Q: What does r2SCAN+rVV10 give for HgAgKBr$_6$ (space group No. 1)?
A: The number of 4p electrons per bromine atom in filled states is 5.4 and the centroid of the occupied Br 4p PDOS (E$_{VBM}$ = 0) is -2.00 eV.

Task: estimate the r2SCAN+rVV10 result for B1 ThSb.
Answer: number of 6d electrons per thorium atom in filled states 2.8, number of 5f electrons per thorium atom in filled states 0.5, DOS-weighted average of E − E$_F$ over occupied Th 5f states -1.65 eV, number of 5s electrons per antimony atom in filled states 1.4, DOS-weighted average of E − E$_F$ over occupied Sb 5s states -9.72 eV and number of 5p electrons per antimony atom in filled states 3.6

Task: estimate the DFT-r2SCAN result for Pt$_6$Sr$_2$BSb (space group No. 166).
Answer: number of 5d electrons per platinum atom in filled states 9.1, DOS-weighted average of E − E$_F$ over occupied Pt 5d states -3.35 eV, number of 2p electrons per boron atom in filled states 2.8, DOS-weighted average of E − E$_F$ over occupied B 2p states -5.22 eV, number of 5s electrons per antimony atom in filled states 1.5 and DOS-weighted average of E − E$_F$ over occupied Sb 5s states -10.94 eV

Task: estimate the DFT-r2SCAN result for Ga$_2$InBa$_2$ (space group No. 15).
Answer: number of 5p electrons per barium atom in filled states 5.9, DOS-weighted average of E − E$_F$ over occupied Ba 5p states -14.08 eV, number of 5s electrons per indium atom in filled states 1.4, DOS-weighted average of E − E$_F$ over occupied In 5s states -5.08 eV, number of 5p electrons per indium atom in filled states 2.4 and DOS-weighted average of E − E$_F$ over occupied In 5p states -1.89 eV

Task: estimate the r2SCAN+rVV10 result for C17H21N (space group P-1).
Answer: number of 2p electrons per carbon atom in filled states 2.9, centroid of the occupied C 2p PDOS (E$_{VBM}$ = 0) -5.06 eV, number of 1s electrons per hydrogen atom in filled states 0.7, centroid of the occupied H 1s PDOS (E$_{VBM}$ = 0) -5.61 eV, number of 2p electrons per nitrogen atom in filled states 3.4 and centroid of the occupied N 2p PDOS (E$_{VBM}$ = 0) -3.77 eV

Task: estimate the r2SCAN+rVV10 result for Cs3Sc2As3 (space group P21/m).
Answer: number of 5p electrons per cesium atom in filled states 6.0, centroid of the occupied Cs 5p PDOS (E$_{VBM}$ = 0) -9.37 eV, number of 3d electrons per scandium atom in filled states 1.7, number of 4s electrons per arsenic atom in filled states 1.7, centroid of the occupied As 4s PDOS (E$_{VBM}$ = 0) -9.49 eV and number of 4p electrons per arsenic atom in filled states 4.4

Task: estimate the DFT-r2SCAN result for Sn$_2$CuLa$_2$ (space group No. 12).
Answer: number of 5d electrons per lanthanum atom in filled states 2.2, DOS-weighted average of E − E$_F$ over occupied La 5d states -2.02 eV, number of 4f electrons per lanthanum atom in filled states 0.1, DOS-weighted average of E − E$_F$ over occupied La 4f states -1.54 eV, number of 3d electrons per copper atom in filled states 9.7 and DOS-weighted average of E − E$_F$ over occupied Cu 3d states -3.18 eV

Q: What does DFT-r2SCAN give for AlGa$_3$Mg$_3$ (space group No. 12)?
A: The number of 4s electrons per gallium atom in filled states is 1.3, the DOS-weighted average of E − E$_F$ over occupied Ga 4s states is -6.49 eV, the number of 4p electrons per gallium atom in filled states is 2.9, the DOS-weighted average of E − E$_F$ over occupied Ga 4p states is -2.95 eV, the number of 3p electrons per aluminum atom in filled states is 2.3 and the DOS-weighted average of E − E$_F$ over occupied Al 3p states is -4.09 eV.

Task: estimate the r2SCAN+U result for InFeNa$_2$O$_4$ (space group No. 10).
Answer: number of 3d electrons per iron atom in filled states 5.6, centroid of the occupied Fe 3d PDOS (E$_{VBM}$ = 0) -5.76 eV, number of 5s electrons per indium atom in filled states 0.6, centroid of the occupied In 5s PDOS (E$_{VBM}$ = 0) -4.76 eV, number of 5p electrons per indium atom in filled states 0.7 and centroid of the occupied In 5p PDOS (E$_{VBM}$ = 0) -3.24 eV

Task: estimate the DFT-r2SCAN result for CuLu$_3$O$_6$ (space group No. 2).
Answer: number of 5d electrons per lutetium atom in filled states 1.2, centroid of the occupied Lu 5d PDOS (E$_{VBM}$ = 0) -3.12 eV, number of 4f electrons per lutetium atom in filled states 14, centroid of the occupied Lu 4f PDOS (E$_{VBM}$ = 0) -2.07 eV, number of 3d electrons per copper atom in filled states 9.0 and centroid of the occupied Cu 3d PDOS (E$_{VBM}$ = 0) -3.35 eV

Q: What does DFT-r2SCAN give for InZn$_3$Pd$_{12}$ (space group No. 123)?
A: The number of 5p electrons per indium atom in filled states is 2.0 and the DOS-weighted average of E − E$_F$ over occupied In 5p states is -3.63 eV.

Task: estimate the DFT-r2SCAN result for Ca2Pt6P (space group C2/m).
Answer: number of 5d electrons per platinum atom in filled states 9.1, DOS-weighted average of E − E$_F$ over occupied Pt 5d states -3.33 eV, number of 3p electrons per phosphorus atom in filled states 3.5 and DOS-weighted average of E − E$_F$ over occupied P 3p states -5.92 eV

Task: estimate the DFT-r2SCAN result for Y2Rh2CuSi3 (space group Amm2).
Answer: number of 4d electrons per yttrium atom in filled states 2.1, DOS-weighted average of E − E$_F$ over occupied Y 4d states -2.61 eV, number of 4d electrons per rhodium atom in filled states 8.4, DOS-weighted average of E − E$_F$ over occupied Rh 4d states -3.40 eV, number of 3d electrons per copper atom in filled states 9.7 and DOS-weighted average of E − E$_F$ over occupied Cu 3d states -3.71 eV

Task: estimate the r2SCAN+rVV10 result for ScRb$_3$Sb$_2$Se$_6$ (space group No. 12).
Answer: number of 4p electrons per selenium atom in filled states 4.8 and centroid of the occupied Se 4p PDOS (E$_{VBM}$ = 0) -2.23 eV

Task: estimate the r2SCAN+rVV10 result for InBi$_3$S$_6$ (space group No. 36).
Answer: number of 6s electrons per bismuth atom in filled states 2.0, centroid of the occupied Bi 6s PDOS (E$_{VBM}$ = 0) -9.68 eV, number of 6p electrons per bismuth atom in filled states 2.1, number of 5s electrons per indium atom in filled states 1.0, centroid of the occupied In 5s PDOS (E$_{VBM}$ = 0) -6.40 eV and number of 5p electrons per indium atom in filled states 1.6

Task: estimate the DFT-r2SCAN result for CaZn3(CO3)4 (space group R32).
Answer: number of 3d electrons per zinc atom in filled states 10, centroid of the occupied Zn 3d PDOS (E$_{VBM}$ = 0) -4.30 eV, number of 2p electrons per carbon atom in filled states 1.4, centroid of the occupied C 2p PDOS (E$_{VBM}$ = 0) -6.59 eV, number of 2p electrons per oxygen atom in filled states 4.9 and centroid of the occupied O 2p PDOS (E$_{VBM}$ = 0) -3.76 eV